Calculated properties

Ag5Al3 (Pmm2, orthorhombic) was studied in r2SCAN meta-GGA, where its average Bader charge of Ag equals -0.52 e and its average Bader charge of Al equals 0.87 e.
MnSbSe2 (P21/m) was studied in r²SCAN+rVV10, where its average Bader charge of Mn equals 1.16 e, its average Bader charge of Sb equals 0.37 e and its average Bader charge of Se equals -0.76 e.
Within r2SCAN meta-GGA, Sc4Pt (I4/m, tetragonal) is found to have an average Bader charge of Sc of 0.73 e and an average Bader charge of Pt of -2.93 e.
MgMo2O7 (P21, monoclinic) was studied in r2SCAN meta-GGA, where its average Bader charge of Mg equals 1.79 e, its average Bader charge of Mo equals 2.73 e and its average Bader charge of O equals -1.04 e.